With WC, we obtain for RuCoPtNi in Pmmm, no. 47 (remark: another spin order may be lower) a magnetic moment of 2.93 μB/formula unit.